compound  theory  remark  electron barrier [eV]  hole barrier [eV]
I4/mcm Ta₅Si₃(101) on a P3̄m1 Cs₂PtC₂(101̄0) substrate  r²SCAN+rVV10 with HSE06 band edges  this method failed a lab check: a barrier's change between two metals on one substrate  0.03  1.48